Calculated properties

Formula; Space group; Theory; Result
Sr₃In; P4/mmm; r2SCAN; "mean Bader charge (Sr) 0.66 e; mean Bader charge (In) -1.97 e"
Sr₄Cu₂Fe₃O₈Se₂; I4/mmm; r2SCAN; "mean Bader charge (Sr) 1.59 e; mean Bader charge (Cu) 0.40 e; mean Bader charge (Fe) 1.76 e; mean Bader charge (O) -1.31 e; mean Bader charge (Se) -0.96 e"
HfPdAl; P-62m; r2SCAN; "mean Bader charge (Hf) 1.64 e; mean Bader charge (Pd) -2.75 e; mean Bader charge (Al) 1.11 e"
La₃MgC₄; C2/m; r2SCAN; "mean Bader charge (La) 1.32 e; mean Bader charge (Mg) 0.91 e; mean Bader charge (C) -1.22 e"
Na₃Mn₃CrS₈; R-3m; r2SCAN; "mean Bader charge (Na) 0.85 e; mean Bader charge (Mn) 1.37 e; mean Bader charge (Cr) 1.42 e; mean Bader charge (S) -1.01 e"
Hg₂PCl₂; C2/m; r2SCAN+rVV10; "mean Bader charge (Hg) 0.58 e; mean Bader charge (P) 0.00 e; mean Bader charge (Cl) -0.58 e"
Sc₃Si₂; P4/mbm; r2SCAN; "mean Bader charge (Sc) 1.28 e; mean Bader charge (Si) -1.92 e"
Bi₂NiMnO₆; C2/c; r2SCAN+U; "mean Bader charge (Bi) 1.96 e; mean Bader charge (Ni) 1.36 e; mean Bader charge (Mn) 1.99 e; mean Bader charge (O) -1.21 e"
Fr₂EuAgBr₆; Fm-3m; r2SCAN+rVV10; "mean Bader charge (Fr) 0.87 e; mean Bader charge (Ag) 0.62 e; mean Bader charge (Eu) 1.78 e; mean Bader charge (Br) -0.69 e"
Ag₈AuZn₂; C2/m; r2SCAN; "mean Bader charge (Ag) -0.04 e; mean Bader charge (Au) -0.52 e; mean Bader charge (Zn) 0.40 e"
SrAg4Bi2; R-3m; r2SCAN; "mean Bader charge (Sr) 1.39 e; mean Bader charge (Ag) -0.05 e; mean Bader charge (Bi) -0.59 e"
Cs₂TiP₄O₁₃; P-1; r2SCAN; "mean Bader charge (Cs) 0.92 e; mean Bader charge (Ti) 2.46 e; mean Bader charge (P) 3.87 e; mean Bader charge (O) -1.52 e"
vacancy-ordered double perovskite Cs₂NbCl₆; -; r2SCAN+rVV10; "mean Bader charge (Cs) 0.88 e; mean Bader charge (Nb) 2.20 e; mean Bader charge (Cl) -0.66 e"
BaTm2S4; Pnma; r2SCAN+rVV10; "mean Bader charge (Ba) 1.48 e; mean Bader charge (Tm) 1.99 e; mean Bader charge (S) -1.36 e"
Pb₂NdAl₃O₈; Pn-3m; r2SCAN; "mean Bader charge (Pb) 1.35 e; mean Bader charge (Nd) 2.26 e; mean Bader charge (Al) 2.57 e; mean Bader charge (O) -1.58 e"
C16H16Ag2F6N2O6S4; P-1; r2SCAN+rVV10; mean Bader charge (F) -0.68 e
Na3BrCl2; P-3m1; r2SCAN; "mean Bader charge (Na) 0.88 e; mean Bader charge (Br) -0.87 e; mean Bader charge (Cl) -0.89 e"
Ba₂P₂O₇; P1; r2SCAN; "mean Bader charge (Ba) 1.69 e; mean Bader charge (P) 3.86 e; mean Bader charge (O) -1.59 e"
Cs₂TlScS₄; Fddd; r2SCAN+rVV10; "mean Bader charge (Cs) 0.83 e; mean Bader charge (Tl) 0.80 e; mean Bader charge (Sc) 1.76 e; mean Bader charge (S) -1.05 e"
BaCaCdBr₆; P-31c; r2SCAN+rVV10; "mean Bader charge (Ba) 1.60 e; mean Bader charge (Ca) 1.57 e; mean Bader charge (Cd) 1.11 e; mean Bader charge (Br) -0.71 e"
CePuH2Br4; P-6m2; r2SCAN+rVV10; "mean Bader charge (Ce) 1.87 e; mean Bader charge (Pu) 1.84 e; mean Bader charge (H) -0.58 e; mean Bader charge (Br) -0.64 e"
TiRuRhIr; Pmmm; r2SCAN; "mean Bader charge (Ti) 1.56 e; mean Bader charge (Ru) -0.23 e; mean Bader charge (Rh) -0.49 e; mean Bader charge (Ir) -0.84 e"
BaPdSb; P6₃/mmc; r2SCAN+rVV10; "mean Bader charge (Ba) 1.32 e; mean Bader charge (Pd) -0.72 e; mean Bader charge (Sb) -0.60 e"
CaBi2InO6; R3; r2SCAN; "mean Bader charge (Ca) 1.59 e; mean Bader charge (Bi) 2.02 e; mean Bader charge (In) 1.94 e; mean Bader charge (O) -1.26 e"